Simulation summary

| formula | space group | system | theory | remark | result |
|---|---|---|---|---|---|
| Bi2Te3 | C2/m | - | HSE06 + SOC | - | undoped thermopower S at 300 K with relaxation time inversely proportional to the DOS -145 uV/K; undoped thermopower S at 600 K with relaxation time inversely proportional to the DOS -128 uV/K; undoped thermopower S at 900 K with relaxation time inversely proportional to the DOS -106 uV/K |
| (OF2)(PF5) | P-1, no. 2 | - | r²SCAN+rVV10 | - | formation energy -1.9 eV/atom |
| alpha-PbO | - | under uniaxial strain of -1% in the [110] direction | r²SCAN+rVV10 | - | energy difference ΔE with respect to the unstrained lattice 0.769 meV per atom; uniaxial tensile stress (negative in compression) -1.255 GPa |
| amorphous Al2O3–HfO2 (61.3 mol% Al2O3, 38.7 mol% HfO2) | - | - | r²SCAN+rVV10 | a learned potential made the glass | Cahill-Watson-Pohl minimum thermal conductivity at T = 300 K 1.2 W/m·K; glass-limit thermal conductivity from Cahill's formula for T ≫ Θ_D 1.5 W/m·K; longitudinal sound velocity 6.44 km s⁻¹; transverse sound velocity 3.48 km s⁻¹ |
| Bi2MnSe4 | C2/m | - | r²SCAN + SOC | - | magnetocrystalline anisotropy energy per unit volume 0.031 MJ/m³; E_MCA 0.036 meV per magnetic atom |
| barium hafnium nitride (BaHfN2) | P4/nmm, no. 129 | antisite hafnium on the barium sublattice | r²SCAN with HSE06 band edges | further charges may be stable | no-phonon line energy for hole trapping by the defect in charge state +1 2.00 eV; d_FC (hole capture, initial charge state +1) 0.81 eV; mean phonon energy E_ph for capture of a hole by the +1 charge state 43 meV; peak photon energy emitted if hole capture by the +1 charge state is radiative 1.18 eV; PL band width W(300 K) for hole capture by the +1 state 0.53 eV |
| Na4B2O5 | C2/c, no. 15 | conduction electrons | HSE06 + SOC | - | S at carrier concentration 1e+18 cm⁻³ and T = 900 K -555 uV/K; S at carrier concentration 1e+19 cm⁻³ and T = 900 K -358 uV/K; S at carrier concentration 1e+20 cm⁻³ and T = 900 K -172 uV/K |
| intermetallic Zr5Pd | Cmmm, no. 65 | - | r²SCAN | - | reflectance (λ = 450 nm) 54 %; reflectance (λ = 550 nm) 57 %; reflectance (λ = 633 nm) 64 %; reflectance (λ = 650 nm) 65 % |
| InSbSe | Pm | - | HSE06 + SOC | - | ratio of electrical conductivity to relaxation time along the highest-conductivity axis at 900 K without doping 0.0021 ×10¹⁸ per Ω m s; second-largest eigenvalue of the σ/τ tensor at zero doping and 900 K 0.0017 ×10¹⁸ per Ω m s; undoped σ/τ along the least conducting axis at 900 K 0.0010 ×10¹⁸ per Ω m s |
| hafnium titanium bismuth phosphide (HfTiBiP) | P-3m1, no. 164 | - | r²SCAN | - | Hf 5d PDOS at E_F (states/eV/Hf atom) 0.56; Ti 3d PDOS at E_F (states/eV/Ti atom) 0.44; Bi 6s PDOS at E_F (states/eV/Bi atom) 0.008; Bi 6p PDOS at E_F (states/eV/Bi atom) 0.062; P 3p PDOS at E_F (states/eV/P atom) 0.021 |
| intermetallic Ti2NbMn | P4/mmm, no. 123 | - | r²SCAN | - | shear modulus 54.8 GPa; Young modulus 147 GPa; Poisson's ratio 0.34; calculated density 6.58 g/cm3; bulk modulus −V(∂P/∂V) 157 GPa; universal anisotropy index A^U 1.0 |
| Ta2Sb2S7 | Imm2, no. 44 | chlorine replacing sulfur, 4d position, fractional coordinates 0, 0.39, 0.58 | DD-RSH-CAM | further charges may be stable | (0/+) donor level above the valence band 0.65 eV; (0/+) donor level below the conduction band 0.01 eV |